Calculations on SrO [Pm-3m] with DFT-LDA yield a volume of the unit cell of 28.12 Å³ and a number of formula units Z of 1. Calculations on Al5Nb [Amm2] with WC yield a volume of the unit cell of 194.8 Å³ and a number of atoms in the cell of 12. Calculations on Y2In2Se3S3 [P1] with DFT (r2SCAN) yield a volume of the unit cell of 258.6 Å³ and a number of formula units Z of 1. With DFT-LDA, we obtain for HgCa4O5 [I4/m] a volume of the unit cell (20 atoms) of 263.0 Å³. Calculations on Os5Co [R32] with PET-OMat-S (machine-learned potential) yield a volume of the unit cell (hexagonal axes) of 248.1 Å³ and a number of atoms in the cell of 18. With PBE+D3(BJ), we obtain for Mo3WS8 [Cm] a volume of the unit cell of 413.1 Å³ and a number of formula units Z of 2. Calculations on SnBa3N [P63/mmc] with r2SCAN+rVV10 yield a volume of the unit cell of 336.6 Å³ and a number of atoms in the cell of 10. With r2SCAN+U, we obtain for Cr2Zn2O7 [Cm] a volume of the unit cell of 265.8 Å³ and a number of atoms in the cell of 22. Calculations on Cu5LaSi [Cmcm] with DFT (r2SCAN) yield a volume of the unit cell (Z = 8) of 834.4 Å³ and a volume per atom of 14.90 Å³. With TM, we obtain for Ru3WNbV [P4mm] a volume of the unit cell (6 atoms) of 87.82 Å³. Calculations on Cd2SrO3 [P-3m1] with PET-OMAD-S (machine-learned potential) yield a volume of the unit cell (Z = 1) of 84.25 Å³. With optB88-vdW, we obtain for Al6P5As [Cm] a volume of the unit cell (24 atoms) of 520.8 Å³. With PET-OMat-S (machine-learned potential), we obtain for S [P3121] a volume of the unit cell of 103.4 Å³ and a number of atoms in the cell of 3. With DFT (r2SCAN), we obtain for AgCsF3 [I4/mcm] a volume of the unit cell of 350.9 Å³ and a number of atoms in the cell of 20. With DFT (PBEsol), we obtain for Ho3Pt2Al4 [P-6] a volume of the unit cell of 174.8 Å³ and a number of atoms in the cell of 9. With DFT (r2SCAN), we obtain for Bi8Pb2AuRh9Zr6Hf4 [P-4] a volume of the unit cell of 659.7 Å³, a number of formula units Z of 1 and a volume per atom of 21.99 Å³. With SevenNet-l3i5 (machine-learned potential), we obtain for Fe4Co [I4/m] a volume of the unit cell of 117.4 Å³ and a number of atoms in the cell of 10. Calculations on IrW3C2 [P-6m2] with DFT (r2SCAN) yield a volume of the unit cell (Z = 1) of 71.94 Å³. Calculations on SnCdSbCl [Amm2] with AM05 yield a volume of the unit cell (8 atoms) of 204.7 Å³ and a volume per atom of 25.59 Å³. Calculations on Ga3RuLi2 [R-3m] with DFT (PBEsol) yield a volume of the unit cell (hexagonal axes) of 286.2 Å³, a number of formula units Z of 3 and a volume per atom of 15.90 Å³. Calculations on Ca4Cu4TeSSe4 [P-1] with MACE-MPA-0 (machine-learned potential) yield a volume of the unit cell of 322.0 Å³, a number of formula units Z of 1 and a volume per atom of 23.00 Å³. With DFT (r2SCAN), we obtain for ordered ZnSn0.5Si0.5P2 [I-4] a volume of the unit cell (16 atoms) of 331.2 Å³. Calculations on CuSbS4 [C2/c] with rVV10 yield a volume of the unit cell of 612.7 Å³ and a number of formula units Z of 4. With DFT (PBE), we obtain for MnLaO3 [Fdd2] a volume of the unit cell of 1143 Å³ and a number of formula units Z of 16. With DFT (r2SCAN), we obtain for Ir [Im-3m] a volume of the unit cell (2 atoms) of 29.64 Å³ and a volume per atom of 14.82 Å³. Calculations on W3GaC2 [P63/mmc] with DFT (r2SCAN) yield a volume of the unit cell (12 atoms) of 148.9 Å³. Calculations on Hf3Si3N8 [Imm2] with DFT (PBE) yield a volume of the unit cell (28 atoms) of 328.8 Å³. Calculations on Pt18Ti4Sc5 [F-43m] with DFT (r2SCAN) yield a volume of the unit cell (108 atoms) of 1725 Å³ and a volume per atom of 15.97 Å³. Calculations on CaCl4 [P-1] with DFT (PBEsol) yield a volume of the unit cell of 258.5 Å³ and a number of formula units Z of 2. Calculations on TiGe3 [P21/m] with DFT (r2SCAN) yield a volume of the unit cell (Z = 18) of 1380 Å³. Calculations on CsK2Au3C6 [C2/m] with DFT (PBEsol) yield a volume of the unit cell (Z = 2) of 612.0 Å³. With PET-OMat-S (machine-learned potential), we obtain for ordered Mg0.5Zn0.25Cd0.25Te [Pm] a volume of the unit cell of 269.6 Å³, a number of atoms in the cell of 8 and a volume per atom of 33.70 Å³.